Computed values

1. junction between PbSn0.25Hf0.75O3 and LaY0.75Al0.25O3 on LaScO3(001): a dielectric-dependent hybrid with spin–orbit coupling (remark: this method failed a lab check: barrier for electrons) conduction band offset (LaY0.75Al0.25O3 relative to PbSn0.25Hf0.75O3) 2.80 eV
2. Al0.625Ga0.375As0.6875P0.3125/In0.5625Ga0.4375P on GaAs(001): HSE06 with spin–orbit coupling conduction band offset (In0.5625Ga0.4375P relative to Al0.625Ga0.375As0.6875P0.3125) -0.057 eV, valence band offset (Al0.625Ga0.375As0.6875P0.3125 relative to In0.5625Ga0.4375P) -0.010 eV, theoretical bandgap of Al0.625Ga0.375As0.6875P0.3125 1.903 eV, theoretical bandgap of In0.5625Ga0.4375P 1.835 eV
3. junction between Ga0.1875In0.8125As and In0.1875Al0.8125As0.8125Sb0.1875 on In0.375Al0.625As(001): HSE06 with spin–orbit coupling conduction band offset (In0.1875Al0.8125As0.8125Sb0.1875 relative to Ga0.1875In0.8125As) 0.971 eV, valence band offset (Ga0.1875In0.8125As relative to In0.1875Al0.8125As0.8125Sb0.1875) 0.343 eV, theoretical bandgap of Ga0.1875In0.8125As 0.433 eV, theoretical bandgap of In0.1875Al0.8125As0.8125Sb0.1875 1.75 eV